formula, symmetry, functional, modulus of rigidity [GPa], modulus of elasticity in tension [GPa], Poisson's ratio ν, crystal density [g/cm³], bulk modulus [GPa], universal anisotropy index A^U
tetragonal MnTi4, I4/m, r2SCAN meta-GGA, 46.5, 125, 0.34, 5.25, 130, 1.7